Calculated properties

VASP (PBE, rigid bands) gives CH3|Si1Ge1|H at −1.5% strain with 16×10¹² electrons per cm² a gate bias (VG) of 3.37 V and a capacitance equivalent thickness of 1.64 nm.